Computed values

When Mn₂Rh₂S₅ (R3m) is calculated with r2SCAN+rVV10, the total magnetic moment is 0.00 μB per formula unit.